Computed values

Within PET-OMAD-S (machine-learned potential), GaAl2BAs4 (P3m1) is found to have a lowest zone-center optical phonon frequency (negative if imaginary) of 48.49 1/cm.
Within GGA-PBEsol, BaPtZnIn (R3m) (+1.5% uniaxial strain along [0001]) is found to have a lowest zone-center optical phonon frequency (negative if imaginary) of 60.13 1/cm.
V<sub>2</sub>Nb (Fd-3m, No. 227) was studied in GGA-PBEsol, where its lowest zone-center optical phonon frequency (negative if imaginary) equals 183.8 1/cm, its dimensionless electron–phonon coupling λ<sub>el</sub>-ph equals 1.323 and its conduction-electron mean free path at room temperature equals 1.774 nm.
Within r2SCAN meta-GGA, CuAuCaGe<sub>2</sub> (I-4m2, No. 119) is found to have a lowest zone-center optical phonon frequency (negative if imaginary) of 28.59 1/cm.